tetragonal ErV2Ga4(101) surface (I4/mmm, tetragonal) by RPBE => energy of carbon adsorption with the revised Perdew–Burke–Ernzerhof (RPBE) functional 2.13 eV